DFT results

| compound | symmetry | functional | result |
|---|---|---|---|
| zinc-blende GaSb | F-43m | DFT (PBEsol) | unit cell volume 228.3 Å³; number of formula units Z 4 |
| Mg2Y4MnCrB2 | I4/mmm | HSE06 hybrid DFT | unit cell volume (Z = 2) 450.0 Å³; volume per atom 22.50 Å³ |
| Rh3InGe2 | P63/mmc | r2SCAN meta-GGA | unit cell volume (Z = 2) 187.8 Å³ |
| ZnIn2 | I4/mcm | DFT (PBEsol) | unit cell volume 259.3 Å³; number of atoms in the cell 12 |
| InGa2Al2P2As3 | Pm | DFT (PBEsol) | unit cell volume (20 atoms) 454.5 Å³ |
| Sc8P4S3 | C2/m | r2SCAN meta-GGA | unit cell volume 575.1 Å³; number of formula units Z 2 |
| Li2HfTeO6 | R-3 | r2SCAN meta-GGA | unit cell volume (hexagonal axes) 321.0 Å³; number of formula units Z 3 |
| 3R-molybdenum(IV) selenide | - | rev-vdW-DF2 | unit cell volume (hexagonal axes) 189.6 Å³; number of atoms in the cell 9 |